Within PBEsol, V3MnGa2C2 (#187) is found to have a conventional cell volume (Z = 2) of 183.8 Å³.
CsClO3 (#160) was studied in r²SCAN, where its unit cell volume (hexagonal axes) equals 294.3 Å³ and its number of atoms in the cell equals 15.
Pb5CdS6 (#164) was studied in PBEsol, where its conventional cell volume (12 atoms) equals 295.3 Å³.
CaCeV2O8 (I-4m2) was studied in HSE06, where its cell volume V equals 325.7 Å³ and its number of atoms in the cell equals 24.
SiSn (P4122) was studied in B1WC, where its volume of the conventional unit cell equals 210.3 Å³, its number of formula units Z equals 4 and its volume per atom equals 26.29 Å³.
LiAgB2C2 (#164) was studied in PBE, where its conventional cell volume equals 53.16 Å³, its number of formula units Z equals 1 and its volume per atom equals 8.861 Å³.
Within r²SCAN, NbWPd6 (Pmm2) is found to have a unit cell volume (8 atoms) of 120.3 Å³ and a volume per atom of 15.04 Å³.
TaSi3C4 (P3m1) was studied in MACE-MPA-0 (machine-learned potential), where its volume of the conventional unit cell equals 182.5 Å³ and its number of atoms in the cell equals 16.
Mg3Sc4Al (#123) was studied in LDA, where its unit cell volume equals 168.3 Å³, its number of atoms in the cell equals 8 and its volume per atom equals 21.04 Å³.
ThOsAlH2 (#194) was studied in r²SCAN, where its conventional cell volume equals 137.4 Å³, its number of formula units Z equals 2 and its volume per atom equals 13.74 Å³.
Cu3ZnTe4 (#215) was studied in PBEsol, where its unit cell volume (8 atoms) equals 180.8 Å³.
Ag3Al (#44) was studied in EAM (force field), where its cell volume V (8 atoms) equals 135.9 Å³.